glassy Zn0.51In0.33Mg0.16O1.165 was studied in r²SCAN+rVV10 (remark: a learned potential made the glass), where its cv (harmonic, 100 K) equals 0.208 kJ/(kg K), its cv (harmonic, 150 K) equals 0.302 kJ/(kg K), its cv (harmonic, 200 K) equals 0.373 kJ/(kg K), its cv (harmonic, 250 K) equals 0.424 kJ/(kg K), its cv (harmonic, 300 K) equals 0.459 kJ/(kg K) and its cv (harmonic, 400 K) equals 0.503 kJ/(kg K).